Simulation summary

crystal  space group  case  theory  result
CrMn6SnN2  P4/mmm  -  r2SCAN  field gradient Vzz (N) -1.21 ×10²¹ V/m²; field gradient's asymmetry (N) 0.67; quadrupole coupling size (N) 0.597 MHz; highest NQR line (N) 0.548 MHz
γ-yttrium pyrosilicate  -  native Si interstitial  HSE06  transition level above valence band (0/-2) 5.13 eV; transition level below conduction band (0/-2) 1.60 eV